First-principles data

crystal	space group	functional	remark	result
PdAu2F6	P-1	r²SCAN with spin–orbit coupling	The undoped crystal's own electrons and holes change the coefficient by 10 μV/K or more up to 10²⁰ per cm³ at 600 K and up to 10²¹ at 900 K, and the second set's often at heavier doping and lower temperature too. Those values, of which some even have their sign reversed, hang on the gap, and on giving electrons and holes the same relaxation time. r2SCAN usually makes a gap too narrow. HSE06 gives these bands a gap of 1.90 eV; The holes are so heavy that they may hop rather than move in bands, which the calculation assumes	undoped Seebeck coefficient (best conducting, 300 K) -822 μV/K; undoped Seebeck coefficient (best conducting, 600 K) -496 μV/K; undoped Seebeck coefficient (best conducting, 900 K) -366 μV/K; undoped Seebeck coefficient (second, 300 K) -140 μV/K; undoped Seebeck coefficient (second, 600 K) -258 μV/K; undoped Seebeck coefficient (second, 900 K) -256 μV/K
As2SeS2	No. 14	HSE06 with spin–orbit coupling	-	undoped Seebeck coefficient (best conducting, 900 K) -664 μV/K; undoped Seebeck coefficient (second, 900 K) -109 μV/K; undoped Seebeck coefficient (third, 900 K) -22 μV/K
ZrBr	No. 166	r²SCAN with spin–orbit coupling	The undoped crystal's own electrons and holes change the coefficient by 10 μV/K or more up to 10²⁰ per cm³ at 300 K, up to 10²⁰ at 600 K and up to 10²⁰ at 900 K, and the second set's often at heavier doping and lower temperature too. Those values, of which some even have their sign reversed, hang on the gap, and on giving electrons and holes the same relaxation time. r2SCAN usually makes a gap too narrow. HSE06 gives these bands a gap of 0.13 eV	undoped Seebeck coefficient (a, 600 K) -9 μV/K; undoped Seebeck coefficient (a, 900 K) -18 μV/K; undoped Seebeck coefficient (c, 300 K) -230 μV/K; undoped Seebeck coefficient (c, 600 K) -256 μV/K; undoped Seebeck coefficient (c, 900 K) -275 μV/K
HfNiSi	No. 62	HSE06 with spin–orbit coupling	-	undoped Seebeck coefficient (a, 300 K) 21 μV/K; undoped Seebeck coefficient (a, 600 K) 33 μV/K; undoped Seebeck coefficient (a, 900 K) 21 μV/K; undoped Seebeck coefficient (b, 300 K) -40 μV/K; undoped Seebeck coefficient (b, 600 K) -40 μV/K; undoped Seebeck coefficient (b, 900 K) -29 μV/K